{"compound": "Mg₃AuAl₄(HPO₄)₄(PO₄)₄·8H₂O", "space_group": "P1", "method": "r²SCAN", "remark": "the magnetic order is undecided", "total spin moment [μB per formula unit]": 1.00}
{"compound": "Pt₂Ba₂H", "space_group": "Immm", "method": "r²SCAN", "total spin moment [μB per formula unit]": 0.00}
{"compound": "Al₄Pd₂Mn", "space_group": "R3̄m", "method": "r²SCAN", "remark": "other calculations of this phase find no net moment", "total spin moment [μB per formula unit]": 3.52}
{"compound": "CaIr2Si2", "space_group": "I4/mmm", "method": "r2SCAN+rVV10", "total spin moment [μB per formula unit]": 0.00}
{"compound": "NiCu₂SiSe₄", "space_group": "Fmm2", "method": "LDA", "total spin moment [μB per formula unit]": 0.00}
{"compound": "Ho3PS2", "space_group": "Immm", "method": "r²SCAN", "remark": "4f moments left out", "total spin moment [μB per formula unit]": 0.00}
{"compound": "Ga₂NdSb", "space_group": "P4/mmm", "method": "PBEsol", "remark": "another spin order may be lower", "total spin moment [μB per formula unit]": 3.34}
{"compound": "Sc2V4Ga3C3", "space_group": "C2/c", "method": "r²SCAN", "total spin moment [μB per formula unit]": 0.91}
{"compound": "InGaV2O6", "space_group": "R3", "method": "r2SCAN+U", "total spin moment [μB per formula unit]": 0.00}
{"compound": "FeNi5", "space_group": "P2/m", "method": "PBEsol+SOC", "remark": "another spin order may be lower", "total spin moment [μB per formula unit]": 5.92}
{"compound": "YCs₂Sb₄O₁₂F", "space_group": "R3̄", "method": "r2SCAN+rVV10", "total spin moment [μB per formula unit]": 0.00}
{"compound": "GaGeO4(CO2)", "space_group": "Pmmn", "method": "r2SCAN+rVV10", "remark": "the magnetic order is undecided", "total spin moment [μB per formula unit]": 1.00}
{"compound": "Hf₁₂MgLi₃N₁₆", "space_group": "Amm2", "method": "r²SCAN", "total spin moment [μB per formula unit]": 0.00}
{"compound": "Hf16Ta4TlC16Sb8", "space_group": "P-3m1", "method": "r2SCAN+rVV10", "total spin moment [μB per formula unit]": 0.00}
{"compound": "Ba₂RbSiO₄F", "space_group": "I4/mcm", "method": "r²SCAN", "total spin moment [μB per formula unit]": 0.00}
{"compound": "Si₄H₁₂O₃", "space_group": "P1", "method": "r2SCAN+rVV10", "total spin moment [μB per formula unit]": 0.00}
{"compound": "Hg₂CsCl₅", "space_group": "P2₁/m", "method": "r2SCAN+rVV10", "total spin moment [μB per formula unit]": 0.00}
{"compound": "Ti₄C₂H₃", "space_group": "P3m1", "method": "r²SCAN", "total spin moment [μB per formula unit]": 0.00}
{"compound": "Ni7Zn5B3", "space_group": "Pmma", "method": "PBE", "total spin moment [μB per formula unit]": 0.00}
{"compound": "V6AlGe", "space_group": "Pm-3", "method": "r2SCAN+rVV10", "remark": "doubtful", "total spin moment [μB per formula unit]": 2.51}
{"compound": "Na₂BC₃N₃", "space_group": "P6̄2m", "method": "r²SCAN", "total spin moment [μB per formula unit]": 0.00}
{"compound": "InAg₃F₇", "space_group": "Cm", "method": "r²SCAN", "total spin moment [μB per formula unit]": 1.00}
{"compound": "Cr₂OTeCl₂", "space_group": "Pmm2", "method": "PBE", "remark": "another spin order may be lower", "total spin moment [μB per formula unit]": 6.55}
{"compound": "ilmenite-type NiMnO₃", "method": "HSE06", "total spin moment [μB per formula unit]": 1.0}
{"compound": "SnMnS₂", "space_group": "Pmn2₁", "method": "r2SCAN+rVV10", "total spin moment [μB per formula unit]": 0.00}